According to PBEsol+DMFT, Zr5Mn4Ru [P4/mmm] has a Sommerfeld coefficient of 39.68 mJ/(mol K²).
According to PBEsol+DMFT, Ta2TiSiC4 [P3m1] has a Sommerfeld coefficient of 12.376 mJ/(mol K²).
At the PBEsol+DMFT level, orthorhombic CuBiO3 [Pnma] shows a Sommerfeld coefficient of 6.640 mJ/(mol K²).
At the PBEsol+DMFT level, tetragonal CoPt2Ni [P4/mmm] shows a Sommerfeld coefficient of 78.96 mJ/(mol K²).
According to PBEsol+DMFT, tetragonal MgNi2Ga [P4/mmm] has a Sommerfeld coefficient of 5.980 mJ/(mol K²).
According to PBEsol+DMFT, tetragonal ScCoBN [P4/nmm] has a Sommerfeld coefficient of 3.316 mJ/(mol K²).
According to PBEsol+DMFT, pyrite-type PdSe2 has a Sommerfeld coefficient of 5.049 mJ/(mol K²).
At the PBEsol+DMFT level, tetragonal SrTiSb [I4/mmm] (biaxial ε∥ = +0.5%, (110) plane) shows a Sommerfeld coefficient of 13.773 mJ/(mol K²).
According to PBEsol+DMFT, PdPt2Si4 [R-3m] (-0.8% biaxial strain in the (0001) plane) has a Sommerfeld coefficient of 5.530 mJ/(mol K²).
When unstrained NbO (ordered defect NaCl, Pm-3m) is measured, the Sommerfeld coefficient is 2.48 mJ/(mol K²). According to PBEsol+DMFT, cubic NbO [Pm-3m] (biaxial ε∥ = +3%, (110) plane) has a Sommerfeld coefficient of 3.232 mJ/(mol K²).
At the PBEsol+DMFT level, monoclinic RhSi [C2/m] shows a Sommerfeld coefficient of 0.986 mJ/(mol K²).
According to PBEsol+DMFT, orthorhombic SrCuS2 [Cmcm] has a Sommerfeld coefficient of 1.260 mJ/(mol K²).
At the PBEsol+DMFT level, tetragonal VS2 [P42/mnm] shows a Sommerfeld coefficient of 9.366 mJ/(mol K²).
At the PBEsol+DMFT level, a (110) film of Co2AlSi (about 8 Å thick (on the ordered crystal's own axes), with Zn for the outermost Al) shows a Sommerfeld coefficient of 17.320 mJ/(mol K²).
According to PBEsol+DMFT, rhombohedral Nb2Cr3Fe [R-3m] has a Sommerfeld coefficient of 35.238 mJ/(mol K²).
According to PBEsol+DMFT, B2 CoAl [Pm-3m] (strained +1.5% in shear between [001] and [110]) has a Sommerfeld coefficient of 2.138 mJ/(mol K²).
At the PBEsol+DMFT level, tetragonal NiPt5Al2 [I4/mmm] shows a Sommerfeld coefficient of 24.064 mJ/(mol K²).
According to PBEsol+DMFT, rhombohedral Y4PdAu2Zn [R-3m] (ε_[11-20] = +2%, uniaxial) has a Sommerfeld coefficient of 9.888 mJ/(mol K²).
At the PBEsol+DMFT level, the (0001) surface of CoCu [R-3m] (16.4 Å film) shows a Sommerfeld coefficient of 18.044 mJ/(mol K²).
According to PBEsol+DMFT, monoclinic Ti4Co7Ni [P2/m] has a Sommerfeld coefficient of 62.05 mJ/(mol K²).
At the PBEsol+DMFT level, hexagonal BaRuO3 [P63mc] (biaxial ε∥ = -1.5%, (10-10) plane) shows a Sommerfeld coefficient of 27.845 mJ/(mol K²).
According to PBEsol+DMFT, monoclinic TaTiGe2Si2 [C2] (cell parameters taken from ZrTiGe2Si2) has a Sommerfeld coefficient of 5.274 mJ/(mol K²).
At the PBEsol+DMFT level, tetragonal YCoIn5 [P4/mmm] shows a Sommerfeld coefficient of 6.559 mJ/(mol K²).
According to PBEsol+DMFT, orthorhombic FeNi3B2 [Fmm2] (remark: not the ground state) has a Sommerfeld coefficient of 22.392 mJ/(mol K²).
According to PBEsol+DMFT, Ni4N [Pm-3m] (+1.2% biaxial strain in the (001) plane) has a Sommerfeld coefficient of 28.260 mJ/(mol K²).
According to PBEsol+DMFT, tetragonal PtCo8 [I4/mmm] has a Sommerfeld coefficient of 113.49 mJ/(mol K²).
At the PBEsol+DMFT level, tetragonal Co4Zn(1 1 0) surface [I4/m] (11.8 Å thick layer) shows a Sommerfeld coefficient of 118.55 mJ/(mol K²).
At the PBEsol+DMFT level, trigonal WMoCo8Al2 [P3m1] shows a Sommerfeld coefficient of 57.76 mJ/(mol K²).
At the PBEsol+DMFT level, hexagonal TiAlC2 [P-6m2] shows a Sommerfeld coefficient of 6.732 mJ/(mol K²).
According to PBEsol+DMFT, CoNi3Cu2 [P3m1] has a Sommerfeld coefficient of 59.088 mJ/(mol K²).
According to PBEsol+DMFT, tetragonal NbRh(1 0 1) surface [P4/mmm] (11.4 Å thick layer) (remark: doubtful: the cells may differ in a second way, such as a distortion that only some of them made, so their differences needn't come from the stated change) has a Sommerfeld coefficient of 3.820 mJ/(mol K²).
According to PBEsol+DMFT, the (001) surface of MoCo2 [Cmcm] (6.1 Å film) has a Sommerfeld coefficient of 17.904 mJ/(mol K²).